Q: What does r2SCAN+rVV10 give for Fe7Al in I4/mmm?
A: The shear modulus is 72 GPa and the Young's modulus is 190 GPa.

Task: estimate the r²SCAN result for perovskite LaTmO3.
Answer: distance to the next valence band 0.00 eV

Q: What does HSE give for K2SrI2Br2 in C2/m?
A: The calculated least direct gap is 4.81 eV, the calculated band gap with spin-orbit coupling is 4.49 eV and the calculated least direct gap with spin-orbit coupling is 4.52 eV.

Q: What does GGA-PBEsol give for MgMnTeO6 in P312 (remark: not the ground state; without LO-TO splitting)?
A: The highest zone-center phonon is 670 cm-1.